Simulation summary

With r2SCAN meta-GGA, we obtain for Hf2Co2Pt (space group P4/mbm) a sizes of spin moments (with spin-orbit coupling, Co) of 1.06 μB and a net spin moment (with spin-orbit coupling) of 1.53 μB per formula unit.